Calculated properties

Sb$_2$As$_2$Se$_5$I$_2$ (space group P2) by r²SCAN+rVV10 → computed band gap 1.01 eV
Au$_3$Zn (space group I4/mmm) by r2SCAN → formation enthalpy -0.13 eV per atom
ZrGeTe (space group P4/nmm) by PBE → formation enthalpy -0.79 eV per atom
Si$_3$CSn$_2$ (space group P3m1), In$_{Si}$ defect (next to 1 Si and 3 Sn), 1-in-12 replacement by LDA → density of states within about 0.4 eV of the Fermi energy 0.215 states/eV per atom
WIr$_2$Al (space group P4/mmm) by PBEsol → formation enthalpy -0.61 eV per atom
SrMn$_2$H$_6$ (space group Imma) by r2SCAN → largest atom-resolved magnetic moment 3.00 μ_B, volume magnetization μ$_{0M}$ 0.00 T, absolute spin polarisation at the Fermi level 0.0 %, E(lowest non-FM order) − E(FM) -35 meV per magnetic atom
CuCrF$_6$ (space group P$\bar{1}$) by HSE06 → formation enthalpy -2.31 eV per atom
PbPtSe (space group P3121) by PBEsol → ρ$_{calc}$ 11.70 g/cm3, DOS at the Fermi level 0.39 per eV per atom
ScAlMoO$_6$ (space group P312) by r²SCAN+U → ρ$_{calc}$ 4.56 g/cm3, E$_{compound}$ − E$_{competing}$ phases 85 meV/atom
SeS$_3$I (space group P$\bar{1}$) by r²SCAN+rVV10 → ρ$_{calc}$ 3.20 g/cm3, E$_{compound}$ − E$_{competing}$ phases 36 meV/atom, cohesive energy E$_c$ 2.64 eV per atom
Yb$_2$LuCuSe$_4$ (space group Cmc2$_1$) by r²SCAN+rVV10 → net magnetic moment μ 0.00 μB per atom
NaLaCd$_2$O$_4$ (space group C2/c) by r2SCAN → ρ$_{calc}$ 6.59 g/cm3, E$_{compound}$ − E$_{competing}$ phases 24 meV/atom, cohesive energy E$_c$ 4.36 eV per atom